Mn6C2O (P-421m) by GGA-PBEsol → cell volume V 175.6 Å³, number of formula units Z 2
SmAu2Si2 (I4/mmm) by PET-OMat-S (machine-learned potential) → cell volume V (10 atoms) 190.0 Å³
NbVPd6 (P-6m2) by GGA-PBEsol → cell volume V 116.5 Å³, number of atoms in the cell 8
beryllium sulfide (P42/mnm) by GGA-PBEsol → cell volume V (Z = 4) 119.6 Å³